First-principles data

r²SCAN predicts that CuSn2Sb3 (Cc) (at 4 GPa) has a maximum first-shell Sb–neighbour separation r_max of 2.811 angstrom and a (V − V0)/V0 of -6.690 %.